Simulation summary

As<sub>9</sub>Se<sub>4</sub>S<sub>2</sub> (No. 2)
functional: PET-OMAD-S (machine-learned potential)
formation enthalpy: -0.05 eV atom⁻¹

amorphous Ba0.8Al0.2O1.1 on 4H-SiC
functional: r²SCAN with hybrid band edges
remark: a learned potential made the glass
valence band offset (hole barrier): 1.05 eV